DFT results

crystal & space group & theory & result \\
\hline
SnGe$_3$O$_8$ & No. 5 & MACE-MPA-0 (machine-learned potential) & cell volume V 415.9 Å³; number of formula units Z 2 \\
Ca4Se3S & Pm-3m & PET-OMAD-S (machine-learned potential) & cell volume V (8 atoms) 196.1 Å³ \\
BAl2PAs2 & Immm & vdW-DF3-opt2 & conventional cell volume (Z = 2) 193.2 Å³; volume per atom 16.10 Å³ \\
LaBiOSe$_2$ & No. 129 & PBE+D3(BJ) & volume of the conventional unit cell 249.7 Å³; number of formula units Z 2; volume per atom 24.97 Å³ \\
MnPt5Ni6 & P4/mmm & DFT-r2SCAN & unit-cell volume (12 atoms) 156.0 Å³ \\
InGaAsSb & Cm & PET-OMat-S (machine-learned potential) & volume of the unit cell 717.4 Å³; number of formula units Z 6 \\
Pb9Si7 & Cm & PET-MAD-S 1.6 (machine-learned potential) & cell volume 1005 Å³; number of atoms in the cell 32; volume per atom 31.41 Å³ \\
Zn$_{18}$NiS$_{18}$ & No. 156 & DFT-HSE06 & volume of the conventional unit cell (Z = 1) 725.6 Å³ \\